Computed values

Mg8Ga (I4/mmm) by DFT (PBEsol) -> conventional cell volume (18 atoms) 386.4 Å³, volume per atom 21.46 Å³
La2Co4B2SiGe (Amm2) by SOGGA -> conventional cell volume 287.3 Å³, number of formula units Z 2
SbOCl2Br (C2/m) by r²SCAN+D3(BJ) -> conventional cell volume 481.9 Å³, number of atoms in the cell 20
Hf3SnO8 (P-43m) by DFT (PBEsol) -> conventional cell volume 131.8 Å³, number of atoms in the cell 12
Mg2Sc (Fd-3m) by DFT (r2SCAN) -> conventional cell volume 558.5 Å³, number of atoms in the cell 24
TiWRu2N2 (P4mm) by PET-OMat-S (machine-learned potential) -> conventional cell volume (6 atoms) 72.37 Å³
Au (Im-3m) by DFT (r2SCAN) -> conventional cell volume (2 atoms) 35.26 Å³, volume per atom 17.63 Å³
KHg2 (Imma) by DFT (r2SCAN) -> conventional cell volume 380.8 Å³, number of atoms in the cell 12
La2Rh (R-3m) by DFT (r2SCAN) (remark: doubtful: it relaxed to a cell whose proportions differ from the given one's by over 8%) -> conventional cell volume (hexagonal axes, Z = 3) 289.8 Å³
VZnHgGa (Pmmm) by DFT-LDA -> conventional cell volume (Z = 1) 59.16 Å³
Au2In (I4/mcm) by DFT (PBEsol) -> conventional cell volume 244.5 Å³, number of formula units Z 4, volume per atom 20.37 Å³
ordered Hf0.25Ti0.75O2 (P-4m2) by DFT (PBEsol) -> conventional cell volume (12 atoms) 143.4 Å³, volume per atom 11.95 Å³
Cs2PdH4 (P42/mnm) by optB88-vdW -> conventional cell volume 329.2 Å³, number of formula units Z 2
SrRhBi (Pnma) by DFT (r2SCAN) -> conventional cell volume (12 atoms) 301.9 Å³, volume per atom 25.16 Å³
rock salt AgF (Fm-3m) by hybrid DFT (HSE06) -> conventional cell volume 125.1 Å³, number of formula units Z 4
Ta2W2Nb (C2/m) by PET-MAD-S 1.6 (machine-learned potential) -> conventional cell volume (Z = 2) 171.4 Å³, volume per atom 17.14 Å³
SrAu2Ga2 (P4/nmm) by DFT (r2SCAN) -> conventional cell volume (Z = 2) 213.8 Å³
K3Fe4Cl12 (P1) by r²SCAN+U+rVV10 -> conventional cell volume 449.9 Å³, number of formula units Z 1, volume per atom 23.68 Å³
SiO2 (C2/c) by DFT (PBEsol) -> conventional cell volume (Z = 8) 361.3 Å³, volume per atom 15.06 Å³
TlPt2S3 (P-3m1) by hybrid DFT (HSE06) -> conventional cell volume 275.4 Å³, number of atoms in the cell 12, volume per atom 22.95 Å³
CaPb3F8 (Pm-3m) by DFT (r2SCAN) -> conventional cell volume (12 atoms) 195.6 Å³
BaVI4 (P2/m) by r²SCAN+D3(BJ) -> conventional cell volume (6 atoms) 246.2 Å³, volume per atom 41.03 Å³
In3YSb2S6 (Cm) by DFT (r2SCAN) -> conventional cell volume (24 atoms) 648.9 Å³
Hf2S3Te (P3m1) by DFT-LDA -> conventional cell volume 134.7 Å³, number of formula units Z 1, volume per atom 22.44 Å³
NaBiReTcO6 (R3) by DFT (r2SCAN) -> conventional cell volume (hexagonal axes) 361.2 Å³, number of formula units Z 3
CsAgOsO4 (I-4) by DFT (PBEsol) -> conventional cell volume 312.2 Å³, number of atoms in the cell 14, volume per atom 22.30 Å³
K2CdSb(SH)S3 (P-1) by r²SCAN+rVV10 -> conventional cell volume (18 atoms) 458.8 Å³, volume per atom 25.49 Å³
hcp Ar by HSE06+D3 -> conventional cell volume 84.95 Å³, number of atoms in the cell 2, volume per atom 42.47 Å³
Ti2Ru6B (Fm-3m) by DFT (r2SCAN) -> conventional cell volume (36 atoms) 482.7 Å³
Li10Sr5Ge4SiO20 (I-4) by DFT (r2SCAN) -> conventional cell volume (80 atoms) 928.0 Å³
HfCdMg2 (P4/mmm) by DFT-LDA -> conventional cell volume (Z = 1) 78.56 Å³, volume per atom 19.64 Å³
Ca4Mn5CuNi2As8 (Fmm2) by PET-OMat-S (machine-learned potential) -> conventional cell volume 1425 Å³, number of atoms in the cell 80, volume per atom 17.81 Å³